{"compound": "TeSe2", "space_group": "No. 5", "method": "r²SCAN+rVV10 shifted to the HSE06 gap", "theoretical onset above band gap [eV]": 0.09, "onset of direct absorption at 10 per μm [eV]": 1.71, "direct absorption at 589 nm [per μm]": 27, "efficiency of an ideal solar cell 0.5 μm thick by direct absorption [%]": 29.5}